Computed values

Compound	Space group	Case	Functional	Remark	Result
Ru3Sc3SiSn2	P-62m	-	DFT-r2SCAN	-	modulus of rigidity (G) 65.4 GPa; E-modulus 169 GPa; Poisson ratio (ν) 0.29; ρ 7.42 g cm⁻³; incompressibility K 133 GPa; Ranganathan–Ostoja-Starzewski anisotropy index 0.51
O4RhSb	I4_1md	-	r2SCAN + spin-orbit coupling	The undoped crystal's own electrons and holes change the coefficient by 10 μV/K or more up to 10¹⁸ per cm³ at 600 K and up to 10²⁰ at 900 K, and the second set's often at heavier doping and lower temperature too. Those values, of which some even have their sign reversed, hang on the gap, and on giving electrons and holes the same relaxation time. r2SCAN usually makes a gap too narrow. HSE06 gives these bands a gap of 1.98 eV	Seebeck coefficient S of the undoped material at 600 K -530 uV/K; Seebeck coefficient S of the undoped material at 900 K -384 uV/K
AsCa2K2P	P4mm	-	r2SCAN+rVV10	-	electric field gradient V_zz at Ca 2.09 ×10²¹ V/m²; EFG asymmetry parameter η at the Ca site 0.39; Ca NQCC (absolute value) 2.06 MHz; max. NQR freq. (Ca) 0.435 MHz; electric field gradient V_zz at As 3.49 ×10²¹ V/m²; EFG asymmetry parameter η at the As site 0.00
Ge2Ni2Sm	I4/mmm	-	DFT-r2SCAN	-	N_5d(E_F) of Sm in states/(eV·Sm atom) 0.70; N_3d(E_F) of Ni in states/(eV·Ni atom) 0.80; N_4s(E_F) of Ge in states/(eV·Ge atom) 0.040; N_4p(E_F) of Ge in states/(eV·Ge atom) 0.32
As4BiLa5	I4/mmm	-	r2SCAN+rVV10	metallic, and in good metals electrons carry most of the heat	Pugh's ductility index (B/G) 1.63; longitudinal speed of sound 4.32 km/s; sound velocity v_T (shear mode) 2.51 km/s; Debye velocity 2.78 km/s; Debye temperature T_D 264 K; minimal lattice thermal conductivity (k_min) 0.53 W/m·K
CoFePt6	R-3m	superlattice with a 2 + 2 repeat	DFT-PBEsol	-	cell volume per atom 14.2 Å³/atom
AuO2PSr3	P3m1	-	DFT-r2SCAN	-	ρ 5.73 g cm⁻³; energy above the convex hull of competing phases 83 meV per atom; E_coh per atom 4.62 eV/atom; electronic DOS g(E_F) 0.05 per eV per atom
film of amorphous SiO1.71N0.19 on Si	-	-	dielectric-dependent PBE0	a learned potential made the glass; this method failed its lab check	calculated dielectric film band gap (E_g) 8.546 eV
Bi2CsRbSn2	P3m1	-	r2SCAN+rVV10	-	number of 5p electrons per cesium atom in filled states 5.9; cesium 5p band centre (filled states only, valence band top at zero) -10.11 eV; number of 4p electrons per rubidium atom in filled states 6.0; rubidium 4p band centre (filled states only, valence band top at zero) -12.57 eV; number of 5s electrons per tin atom in filled states 1.7; tin 5s band centre (filled states only, valence band top at zero) -6.83 eV
Ba3Cr2WO9	P63/mmc	-	DFT-r2SCAN	-	total magnetic moment per atom 0.00 μ_B/atom
Cs2O7P2Yb	Cm	-	DFT-r2SCAN	-	conduction-band effective mass normal to the (001) plane 0.43 mₑ; conduction-band effective mass along b 0.50 mₑ; electron effective mass along a 0.52 mₑ
LiPaPdS3	Cmcm	-	DFT-HSE06	-	calculated minimum direct energy gap 1.83 eV; calculated E_g (with SOC) 1.45 eV; calculated minimum vertical band gap in the presence of SOC 1.69 eV
HfZrVSe6	R3	-	MACE-MPA-0 (machine-learned potential)	doubtful: it includes the strain energy of another functional's geometry	formation energy from the elements -1.07 eV/atom
CoNbO6Sr2	Fm-3m	hole transport	r2SCAN+U + spin-orbit coupling	-	maximum power factor divided by relaxation time at 300 K 33 ×10¹⁰ W/(m K² s); maximum power factor divided by relaxation time at 600 K 62 ×10¹⁰ W/(m K² s); maximum power factor divided by relaxation time at 900 K 73 ×10¹⁰ W/(m K² s)
CaMo2O4	Fd-3m	-	r2SCAN+U	-	calculated hydrostatic band-gap deformation potential (∂E_g/∂ ln V) -2.12 eV; dE_g/dP 15.2 meV per GPa; calculated volume deformation potential of the minimum direct band gap -1.74 eV; magnetic moment increase Δμ/μ under 1% tensile volumetric strain 0.29 %
Ga2InMg3	P4/mmm	-	DFT-r2SCAN	-	hyperbolic spectral bandwidth Δ(ħω) 0.00 eV; ⟨ε_2^inter⟩ (800–2500 nm) 23
Br8CrIn2	C2/m	-	DFT-HSE06	-	highest Cr on-site moment magnitude within atom-centered spheres 3.59 Bohr magnetons
VP2	I4/mcm	-	DFT-r2SCAN	-	formation energy from the elements -0.53 eV/atom
Cl4H2O2Rb2Se	Cmc2_1	-	DFT-r2SCAN	-	rms displacement of Rb along the a axis at 298 K 0.192 Å; root-mean-square displacement of rubidium atoms along b at 298 K 0.180 Å; root mean square atomic displacement (Rb, ∥ c, 298 K) 0.174 Å; rms displacement of O along the a axis at 298 K 0.209 Å; root-mean-square displacement of oxygen atoms along b at 298 K 0.197 Å; root mean square atomic displacement (O, ∥ c, 298 K) 0.169 Å
BaGe4O9	Pnc2	-	DFT-r2SCAN	-	total magnetic moment per atom 0.00 μ_B/atom
La2ZrRh4As3	P-4m2	-	DFT-r2SCAN	-	density of states at the Fermi level 0.60 per eV per atom
C6H8N2O4	P2_1/c	-	r2SCAN+rVV10	-	m_e* (DOS) 8.2 mₑ; CB effective density of states at 300 K 5.9e+20 cm⁻³; energy difference between the first and second conduction bands 0.00 eV; hole effective mass m_p* 8.9 mₑ; hole density-of-states effective mass 14 mₑ; effective density of states for holes at T = 300 K 1.3e+21 cm⁻³
AlSb/InAs1−xSbx (x = 0.0625) heterojunction on a (001) GaSb substrate	-	-	HSE06 + spin-orbit coupling	-	band offset CBM(InAs0.9375Sb0.0625) − CBM(AlSb) -1.387 eV; band offset VBM(AlSb) − VBM(InAs0.9375Sb0.0625) 0.140 eV; calculated energy gap of AlSb 1.456 eV; calculated energy gap of InAs0.9375Sb0.0625 0.208 eV
C30H20Cd3N14S12	P-1	-	r2SCAN+rVV10	-	NN N–H separation 1.04 Å; NN C–H separation 1.08 Å; NN C–N separation 1.17 Å; C–C nearest-neighbor distance 1.37 Å; NN C–S separation 1.63 Å; NN Cd–N separation 2.24 Å
AgLiTe	F-43m	-	r2SCAN shifted to the HSE06 gap	-	coefficient of direct absorption for 589 nm light 4.7 per μm; limiting efficiency of a 0.5-micrometre-thick solar cell based on the direct absorption spectrum 28.5 %
Cu3S4Si	I-42m	-	DFT-r2SCAN	-	electric field gradient V_zz at Si 0.00 ×10²¹ V/m²; electric field gradient V_zz at S 9.27 ×10²¹ V/m²; EFG asymmetry parameter η at the S site 0.02; S NQCC (absolute value) 15.6 MHz; max. NQR freq. (S) 7.78 MHz
FeNiPd	C2/m	-	DFT-r2SCAN	-	average Bader volume of Fe 10.7 Å³; average Bader volume of Ni 11.6 Å³; average Bader volume of Pd 15.6 Å³
LiBaSr2Sc2GaAs2O5	I-4m2	-	DFT-r2SCAN	-	energy separation between the highest and second-highest valence bands at the VBM k-point 0.00 eV; minimum VB1–VB2 splitting over states near the VBM 0.00 eV; depth of the highest opposite-spin valence state below the valence band maximum 0.00 eV
BaCoLaO4	I4mm	-	DFT-r2SCAN	-	lowest zone-center optical phonon frequency (negative if imaginary) 96.79 cm-1
amorphous SrTiO3	-	In on Sr's site, mean over sites, Fermi level at the valence band's top, against tetragonal In and fcc Sr	DFT-r2SCAN	the same calculation in HSE06 failed its lab check; a learned potential made the glass	formation energy of the +1 charge state 1.89 eV; formation energy of the 0 charge state 4.91 eV; formation energy of the -1 charge state 7.23 eV
GaSn3Zr5	P6_3/mcm	-	DFT-r2SCAN	-	number of 5s electrons per tin atom in filled states 1.3; E_F-referenced center of mass of the occupied Sn 5s partial DOS -7.70 eV; number of 5p electrons per tin atom in filled states 2.9; E_F-referenced center of mass of the occupied Sn 5p partial DOS -2.53 eV
LaScY	P3m1	-	DFT-r2SCAN	-	distance to the convex hull 87 meV per atom; E_coh per atom 3.94 eV/atom; ρ 4.80 g cm⁻³